DFT results

Within r2SCAN, NiPdRhS4 [Imma] is found to have an energy above the hull (EAH) of 39 meV atom⁻¹, an atomisation energy per atom of 4.20 eV/atom, a total DOS at the Fermi energy of 0.47 per eV per atom, a γ_band of 7.77 mJ/(mol K²) and a theoretical density of 5.64 g/cm^3.
tetragonal Ba2Ca4Bi3F2 [I4/mmm] was studied in r²SCAN+rVV10, where its energy above the hull (EAH) equals 54 meV atom⁻¹, its atomisation energy per atom equals 3.98 eV/atom, its total DOS at the Fermi energy equals 0.33 per eV per atom, its γ_band equals 8.6 mJ/(mol K²), its theoretical density equals 5.64 g/cm^3 and its formation energy per atom including spin-orbit coupling equals -1.898 eV/atom.
Within r²SCAN+rVV10, orthorhombic La4BiNS2 [Cmcm] is found to have an energy above the hull (EAH) of 86 meV atom⁻¹, an atomisation energy per atom of 5.71 eV/atom, a total DOS at the Fermi energy of 0.45 per eV per atom, a γ_band of 8.56 mJ/(mol K²), a theoretical density of 6.38 g/cm^3 and a formation energy per atom including spin-orbit coupling of -1.904 eV/atom.
cubic CuVO3 [Im-3] was studied in r2SCAN, where its energy above the hull (EAH) equals 75 meV atom⁻¹, its atomisation energy per atom equals 5.26 eV/atom, its total DOS at the Fermi energy equals 0.27 per eV per atom, its γ_band equals 3.15 mJ/(mol K²) and its theoretical density equals 5.74 g/cm^3.
cubic V6MoAl [Pm-3] was studied in r2SCAN, where its energy above the hull (EAH) equals 87 meV atom⁻¹, its atomisation energy per atom equals 4.75 eV/atom, its total DOS at the Fermi energy equals 0.93 per eV per atom, its γ_band equals 17.52 mJ/(mol K²) and its theoretical density equals 6.45 g/cm^3.
monoclinic La6GeAs2Te3 [C2/m] was studied in r²SCAN+rVV10, where its energy above the hull (EAH) equals 1 meV atom⁻¹, its atomisation energy per atom equals 5.37 eV/atom, its total DOS at the Fermi energy equals 0.38 per eV per atom, its γ_band equals 10.9 mJ/(mol K²), its theoretical density equals 6.26 g/cm^3 and its formation energy per atom including spin-orbit coupling equals -1.778 eV/atom.
monoclinic Zr3Co2Si7 [P2/m] was studied in r2SCAN, where its energy above the hull (EAH) equals 93 meV atom⁻¹, its atomisation energy per atom equals 5.53 eV/atom, its total DOS at the Fermi energy equals 0.34 per eV per atom, its γ_band equals 9.7 mJ/(mol K²) and its theoretical density equals 5.50 g/cm^3.
Within r2SCAN, monoclinic La2Y2Co [C2/m] is found to have an energy above the hull (EAH) of 75 meV atom⁻¹, an atomisation energy per atom of 4.14 eV/atom, a total DOS at the Fermi energy of 1.16 per eV per atom, a γ_band of 13.70 mJ/(mol K²) and a theoretical density of 5.53 g/cm^3.